First-principles data

| Formula | Space group | System | Theory | Result | experiment |
|---|---|---|---|---|---|
| TiFePt2 | I4/mmm | - | r2SCAN | calculated fundamental gap including spin–orbit effects 0.00 eV | - |
| monoclinic Ta2NiSe7 | No. 12 | - | HSE06 | calculated fundamental gap including spin–orbit effects 0.00 eV | - |
| hexagonal La2Ni2SbP | No. 187 | - | HSE06 | calculated fundamental gap including spin–orbit effects 0.00 eV | - |
| tetragonal indium(III) sulfide | No. 141 | - | HSE06 | calculated fundamental gap including spin–orbit effects 1.87 eV | band gap 2.1 eV |
| Ir2Zn2B | P4/mbm | - | r2SCAN | calculated fundamental gap including spin–orbit effects 0.00 eV | - |
| CaLu1.75Al0.25O4 | Pnma | random alloy | HSE06 | calculated fundamental gap including spin–orbit effects 5.21 eV; calculated bowing parameter b of the energy gap 1.09 eV; bowing parameter with spin-orbit coupling 1.22 eV | - |
| Y3Mg3Pd2Pt | P-62m | - | r2SCAN | calculated fundamental gap including spin–orbit effects 0.00 eV | - |
| tetragonal NpNi2Ge2 | No. 139 | - | r2SCAN | calculated fundamental gap including spin–orbit effects 0.00 eV | - |
| Sr0.255Pb0.745S | No. 225 | chemically disordered alloy | HSE06 | calculated fundamental gap including spin–orbit effects 1.32 eV; calculated bowing parameter b of the energy gap 3.89 eV | - |
| tetragonal Nb6PtGa | No. 139 | - | r2SCAN | calculated fundamental gap including spin–orbit effects 0.00 eV | - |
| monoclinic PdTe5 | No. 10 | - | r2SCAN+rVV10 | calculated fundamental gap including spin–orbit effects 0.00 eV | - |
| orthorhombic Fe2RhPt | No. 65 | - | r2SCAN | calculated fundamental gap including spin–orbit effects 0.00 eV | - |